alpha-iodic acid (HIO3) | r²SCAN+D4 | crystal density 4.63 g cm⁻³ | ΔE vs. competing phases 19 meV atom⁻¹ [measured: density 4.629 g/cm³ (273 K)]
RbVO3 (P21/m), no spin | r²SCAN+U | crystal density 3.26 g cm⁻³
Li2RhH6 (Fm-3m) | r2SCAN | computed energy gap 0.00 eV
cubic Nb3Zn (Pm-3n, no. 223) | r2SCAN | magnetic moment 0.00 μ_B/atom
tetragonal La2Mn2FeGe5 (P4mm, no. 99) | r2SCAN | largest site-resolved magnetic moment 3.88 Bohr magnetons | magnitude of the spin polarisation P at the Fermi energy 17 %
orthorhombic CaZr2TiN4 (Cmmm, no. 65) | r2SCAN | atomic volume 11.8 Å3/atom
TiSe3 (P21/m), temperature: 600, doping: 21 | a constant relaxation time in r²SCAN with spin-orbit coupling | n-type Seebeck coefficient S (CRTA, n = 10²¹ cm⁻³, T = 600 K) -127 μV K⁻¹ | Seebeck coefficient at 600 K and a hole concentration of 10²¹ cm⁻³ in the constant relaxation time approximation 80 μV K⁻¹
rhombohedral Ti2NiBe3 (R-3m, no. 166) | r2SCAN | crystal density 4.44 g cm⁻³ | ΔE vs. competing phases 14 meV atom⁻¹ | E_coh 4.55 eV atom⁻¹ | density of states at the Fermi level 0.82 per eV per atom